First-principles data

| Compound | Space group | System | Method | Largest lasting moment of a d shell in the paramagnet [μB] | Largest instantaneous moment of a d shell [μB] | Mass enhancement of the quasiparticles |
|---|---|---|---|---|---|---|
| SrNbO3 | Pnma | (100) surface, 5.7 Å film | PBEsol+DMFT | 0.297 | 1.484 | 1.356 |